Computed values

| crystal | symmetry | theory | calculated optical absorption onset relative to E_g [eV] | lowest photon energy with direct absorption coefficient α_dir ≥ 10 μm⁻¹ [eV] | direct optical absorption coefficient α at λ = 589 nm [per μm] | ideal PCE at 0.5 μm absorber thickness (direct transitions only) [%] |
|---|---|---|---|---|---|---|
| OsTl2KCl8 | No. 10 | r2SCAN+rVV10 shifted to the HSE06 gap | 0.10 | 0.90 | 8.4 | 20.6 |